Simulation summary

AlC2PV4 (P-6m2) by OFR2 → calculated band gap 0.00 eV
AgCs2S6U2 (C2/m) by hybrid DFT (HSE06) → calculated band gap 0.53 eV
Ti2Ru (P4/mmm) by HISS → calculated band gap 0.00 eV
AsGa3P2 (C222) by DFT-PBEsol → calculated band gap 1.25 eV
AlCaFO4Sr2 (Ima2) by HSEsol → calculated band gap 6.27 eV
In2AlGa3P6 (P1) by DFT (r2SCAN) → calculated band gap 1.91 eV
columbite manganese niobate by r2SCAN+U → calculated band gap 2.74 eV
Ca2CdMgP4Sr2 (Cm), [100] axis strained uniaxially by +1% by evGW0@PBEsol → calculated band gap 2.06 eV